First-principles data

NbSi in Cmcm, no. 63, dilute As impurity
functional: r2SCAN meta-GGA
solution energy of As: 0.70 eV
enthalpy of dissolution per As atom at saturation: 1.33 eV
ΔV per As atom: 3.3 Å³